Calculated properties

rhombohedral BaZr₄Te₈ [R3̄m] / r2SCAN+rVV10 / states at the Fermi level: 0.38 per eV per atom